formula & symmetry & method & result \\
\hline
Ba(OH)2 & P212121 & PBE & conventional cell volume 262.8 Å³; number of atoms in the cell 20; volume per atom 13.14 Å³ \\
monoclinic Sn$_2$AuPd$_2$ & C2/m, monoclinic & HSE12s & conventional cell volume (Z = 2) 196.3 Å³ \\
CsSbO2 & C2/c & PBEsol & conventional cell volume (Z = 4) 374.7 Å³ \\
monoclinic Mo$_2$W$_2$S$_7$Se & Pm, monoclinic & PBE+D3(BJ) & conventional cell volume 212.0 Å³; number of formula units Z 1 \\